Calculated properties

Task: estimate the HSE06 hybrid DFT result for hexagonal SrCuSn (P63/mmc, hexagonal).
Answer: unit cell volume (Z = 2) 166.3 Å³ and volume per atom 27.72 Å³

Task: estimate the DFT (PBE) result for orthorhombic HfSi2O6 (C222, orthorhombic).
Answer: unit cell volume (Z = 2) 310.7 Å³

Task: estimate the PET-OMAD-S (machine-learned potential) result for orthorhombic In2GaAs3 (Imm2, orthorhombic).
Answer: conventional cell volume 315.8 Å³ and number of formula units Z 2

Task: estimate the r2SCAN meta-GGA result for monoclinic Al4GaB5P8As2 (Cm, monoclinic).
Answer: unit-cell volume (40 atoms) 652.6 Å³ and volume per atom 16.31 Å³

Q: What does rSCAN give for cubic Ti4PdPt3Si4 (P-43m, cubic)?
A: The unit cell volume (12 atoms) is 201.3 Å³.

Q: What does HSE06 hybrid DFT give for Cs2Zn3F8 (C2/m)?
A: The unit-cell volume is 467.5 Å³ and the number of formula units Z is 2.

Task: estimate the vdW-DF3-opt1 result for 2H-SiC (P63mc).
Answer: unit cell volume 41.86 Å³ and number of atoms in the cell 4

Task: estimate the r2SCAN meta-GGA result for orthorhombic Hf3WN6 (Cmc21, orthorhombic).
Answer: cell volume V (Z = 4) 488.4 Å³

Q: What does PET-OMat-S (machine-learned potential) give for ScGaN2 (R-3m)?
A: The volume of the unit cell (hexagonal axes) is 128.1 Å³, the number of formula units Z is 3 and the volume per atom is 10.67 Å³.

Task: estimate the r2SCAN meta-GGA result for monoclinic La2Ni2Si2C (C2/m, monoclinic).
Answer: volume of the conventional unit cell (14 atoms) 255.6 Å³

Q: What does RPBE give for MnP-type nickel monosilicide?
A: The volume of the unit cell is 99.84 Å³ and the number of formula units Z is 4.

Q: What does DFT (PBEsol) give for rhombohedral TiBi2AlO6 (R-3, rhombohedral)?
A: The cell volume V (hexagonal axes, 30 atoms) is 343.0 Å³.

Q: What does r2SCAN+rVV10 give for monoclinic Ta5NbTe12 (C2/m, monoclinic)?
A: The cell volume V is 989.6 Å³ and the number of atoms in the cell is 36.

Q: What does PET-OMAD-S+D3(BJ) (machine-learned potential) give for trigonal Ag2HfBr6 (P-31m, trigonal)?
A: The unit cell volume (9 atoms) is 235.4 Å³ and the volume per atom is 26.16 Å³.

Task: estimate the DFT (PBEsol) result for orthorhombic RhZn2 (Cmcm, orthorhombic).
Answer: unit cell volume (12 atoms) 159.2 Å³

Task: estimate the r2SCAN+U result for CsCu3Co4Ge2O12 (Amm2).
Answer: unit cell volume (44 atoms) 538.1 Å³ and volume per atom 12.23 Å³